Computed values

CuAlTe2 [Pm], n-type conduction / HSE06+SOC / Seebeck coefficient at 600 K (doping 1e+18 per cm³) -546 μV/K / Seebeck coefficient at 600 K (doping 1e+19 per cm³) -351 μV/K / Seebeck coefficient at 600 K (doping 1e+20 per cm³) -173 μV/K / Seebeck coefficient at 600 K (doping 1e+21 per cm³) -71 μV/K
Ag2CdSiTe2Se2 [Fmm2], n-type conduction / r²SCAN+SOC (remark: The undoped crystal's own electrons and holes change the coefficient by 10 μV/K or more up to 10¹⁸ per cm³ at 600 K and up to 10¹⁸ at 900 K, and the second set's often at heavier doping and lower temperature too. Those values hang on the gap, and on giving electrons and holes the same relaxation time. r2SCAN usually makes a gap too narrow. HSE06 gives these bands a gap of 0.91 eV) / Seebeck coefficient at 600 K (doping 1e+18 per cm³) -298 μV/K / Seebeck coefficient at 600 K (doping 1e+19 per cm³) -145 μV/K / Seebeck coefficient at 600 K (doping 1e+20 per cm³) -78 μV/K